Simulation summary

orthorhombic PbMg2O4 (Pbam)
functional: r²SCAN with the gap of HSE06, with independent particles
optical constant k of the film at 193 nm: 0.55
n (film, λ = 193 nm): 1.98